Computed values

* Mg2Ag5Sn (I4/mmm): r²SCAN 4d orbital population per Ag atom (occupied states) 9.9, mean energy of the filled silver 4d states measured from the Fermi level -5.24 eV, 5s orbital population per Sn atom (occupied states) 1.7, mean energy of the filled tin 5s states measured from the Fermi level -7.73 eV, 5p orbital population per Sn atom (occupied states) 3.5, mean energy of the filled tin 5p states measured from the Fermi level -3.64 eV
* C18H16BrNO4 (P2_1): r2SCAN+rVV10 2p orbital population per N atom (occupied states) 3.2, centre of gravity of the occupied N 2p states with respect to the top of the valence band -5.66 eV, 4p orbital population per Br atom (occupied states) 5.0, centre of gravity of the occupied Br 4p states with respect to the top of the valence band -2.30 eV
* FeCo5Pt6 (Immm): r²SCAN 3d orbital population per Fe atom (occupied states) 6.5, mean energy of the filled iron 3d states measured from the Fermi level -3.67 eV, 3d orbital population per Co atom (occupied states) 7.6, mean energy of the filled cobalt 3d states measured from the Fermi level -2.73 eV, 5d orbital population per Pt atom (occupied states) 9.0, mean energy of the filled platinum 5d states measured from the Fermi level -3.79 eV
* La2Ni4GaSn3 (P-4m2): r²SCAN 5p orbital population per Sn atom (occupied states) 2.9, mean energy of the filled tin 5p states measured from the Fermi level -2.79 eV
* GdOs2Al2B (P4/mmm): r²SCAN 5d orbital population per Gd atom (occupied states) 2.1, mean energy of the filled gadolinium 5d states measured from the Fermi level -2.76 eV, 4f orbital population per Gd atom (occupied states) 7.1, mean energy of the filled gadolinium 4f states measured from the Fermi level -5.36 eV, 5d orbital population per Os atom (occupied states) 7.1, mean energy of the filled osmium 5d states measured from the Fermi level -3.10 eV
* Tl2MoO2F4 (Ama2): r²SCAN 2p orbital population per O atom (occupied states) 4.6, centre of gravity of the occupied O 2p states with respect to the top of the valence band -2.15 eV, 2p orbital population per F atom (occupied states) 5.6, centre of gravity of the occupied F 2p states with respect to the top of the valence band -2.91 eV
* C24H36N2O4S2 (P-1): r2SCAN+rVV10 2p orbital population per N atom (occupied states) 3.5, centre of gravity of the occupied N 2p states with respect to the top of the valence band -4.00 eV, 3p orbital population per S atom (occupied states) 1.5, centre of gravity of the occupied S 3p states with respect to the top of the valence band -6.97 eV
* Ti10CuSn6 (P-31m): r²SCAN 5p orbital population per Sn atom (occupied states) 3.2, mean energy of the filled tin 5p states measured from the Fermi level -2.90 eV